DFT results

Q: What does r²SCAN give for As2Bi2PdPt7 in I4/mmm, tetragonal?
A: The cell volume V is 470.4 Å³ and the number of atoms in the cell is 24.

Q: What does GGA-PBEsol give for AuO3Se in P21/m, monoclinic?
A: The cell volume V is 266.6 Å³, the number of formula units Z is 4 and the volume per atom is 13.33 Å³.

Q: What does r²SCAN give for alpha-CTa2?
A: The cell volume V (Z = 1) is 41.53 Å³ and the volume per atom is 13.84 Å³.

Task: estimate the HSE12s result for P2ScV2Zr in I4mm, tetragonal.
Answer: cell volume V (12 atoms) 180.7 Å³

Task: estimate the PET-OMAD-S (machine-learned potential) result for Ge4Ir3PtTi4 in P-43m, cubic.
Answer: cell volume V 205.6 Å³ and number of atoms in the cell 12

Q: What does r²SCAN give for Al2F9In in P321, trigonal?
A: The cell volume V (Z = 1) is 146.8 Å³.

Q: What does GGA-PBE give for Ti3NiSi4 in Pm?
A: The cell volume V is 114.3 Å³ and the number of atoms in the cell is 8.

Task: estimate the r²SCAN result for Ag3C6N6Y in R-3m, rhombohedral.
Answer: cell volume V (hexagonal axes, Z = 3) 1209 Å³

Task: estimate the GGA-PBEsol result for Ga8PAs6Sb in Pmm2.
Answer: cell volume V 368.3 Å³ and number of atoms in the cell 16

Q: What does r²SCAN give for Er2PdSi3 in P6/mmm, hexagonal?
A: The cell volume V is 226.6 Å³, the number of formula units Z is 2 and the volume per atom is 18.88 Å³.

Q: What does MACE-MPA-0 (machine-learned potential) give for Cu3O4Sr in Cmmm, orthorhombic?
A: The cell volume V (Z = 2) is 221.4 Å³.

Q: What does r²SCAN give for InIr2LaN in Cmcm, orthorhombic?
A: The cell volume V (20 atoms) is 371.2 Å³.

Task: estimate the r²SCAN result for MnMo6 in R-3, rhombohedral.
Answer: cell volume V (hexagonal axes) 321.9 Å³ and number of atoms in the cell 21

Q: What does r2SCAN+D3(BJ) give for KMg2NaP2 in P4mm, tetragonal?
A: The cell volume V (6 atoms) is 136.1 Å³.

Q: What does GGA-PBEsol give for AuBiF4 in I41/amd?
A: The cell volume V is 368.3 Å³ and the number of formula units Z is 4.

Task: estimate the HISS result for Sc4As3S in Cmmm.
Answer: cell volume V (Z = 2) 314.4 Å³ and volume per atom 19.65 Å³

Task: estimate the r²SCAN result for AuH2Rb in I4/mcm, tetragonal.
Answer: cell volume V (16 atoms) 312.3 Å³ and volume per atom 19.52 Å³

Task: estimate the PBE+U result for Cr2MnO5 in Cmcm, orthorhombic.
Answer: cell volume V 363.2 Å³, number of atoms in the cell 32 and volume per atom 11.35 Å³

Task: estimate the HSE result for AsBi3Pb2Zn2 in C2, monoclinic.
Answer: cell volume V 537.0 Å³ and number of formula units Z 2

Q: What does PET-OMat-S (machine-learned potential) give for Pt6SbZn in P4/mmm, tetragonal?
A: The cell volume V (8 atoms) is 128.2 Å³ and the volume per atom is 16.03 Å³.

Task: estimate the r²SCAN result for La5Pb3Zn in P63/mcm, hexagonal.
Answer: cell volume V 582.5 Å³ and number of formula units Z 2

Task: estimate the SevenNet-l3i5 (machine-learned potential) result for MnFe2Si in Fm-3m.
Answer: cell volume V 174.5 Å³, number of formula units Z 4 and volume per atom 10.90 Å³

Task: estimate the GGA-PBEsol result for Br3CsNi in P63/mmc, hexagonal.
Answer: cell volume V 293.2 Å³ and number of formula units Z 2

Task: estimate the r²SCAN result for Y2AsTe in R-3m.
Answer: cell volume V (hexagonal axes, Z = 3) 323.9 Å³